chromous orthosilicate [Fddd, No. 70] was studied in r2SCAN+U, where its root mean square displacement (RMSD) of Cr along the crystallographic a axis at 298 K equals 0.068 Å, its rms displacement of Cr along the b axis at 298 K equals 0.098 Å, its u_rms of Cr along c at 298 K equals 0.065 Å, its root mean square displacement (RMSD) of Si along the crystallographic a axis at 298 K equals 0.055 Å, its rms displacement of Si along the b axis at 298 K equals 0.071 Å and its u_rms of Si along c at 298 K equals 0.059 Å.

Within HISS, a neutral Si vacancy (site 4 of 4) in GeSi2 [Amm2, No. 38] (36-atom cell) is found to have a calculated HOMO-LUMO gap of 0.164 eV.

Within r2SCAN meta-GGA, Ag3Ga2Al [Pmmn, No. 59] is found to have an Al quadrupolar coupling constant CQ (absolute value) of 5.44 MHz and a frequency of the uppermost Al NQR line of 1.60 MHz.

Within r2SCAN+U, CsPuF4 [Pnma, No. 62] is found to have a cell volume per atom of 17.6 Å^3/atom.

Y2Ga2Al [P4/mbm, No. 127] was studied in r2SCAN meta-GGA, where its wavelength at the reflectance minimum equals 570 nm and its R at the reflectance dip equals 47 %.

Within HSE06 hybrid DFT, GaAl6NAs6 [Cm, No. 8] (on the lattice of GaAl6NP6) is found to have a calculated min. direct gap of 1.162 eV.

The (110) face of pyrite-type magnesium dioxide (top layer O, then Mg2O2, from the bulk band edges) was studied in r2SCAN meta-GGA, where its E_vac − E_VBM equals 6.39 eV.

Within GGA-PBEsol, Sc4RuCo3 [P4/mmm, No. 123] is found to have a ΔHf of -0.41 eV atom⁻¹.